Computed values

crystal	symmetry	system	functional	result
La8 Mo1 O32 Pd1 Ta6(001) slab	P1	-	r2SCAN	γ_surf 1.05 J/m²
Ca1 P1 Zn1	C2/m	T = 600 K	r2SCAN	lattice thermal conductivity 2.5 W m-1 K-1; monoisotopic lattice thermal conductivity 2.5 W m-1 K-1; lattice thermal conductivity κL for 100 nm grains 2.0 W m-1 K-1; thermal diffusivity due to phonons 1.3 mm²/s; isochoric heat capacity Cv 1.93 MJ/(m³ K); anharmonic phonon linewidth as a percentage of phonon frequency (weighted by heat capacity) 4.0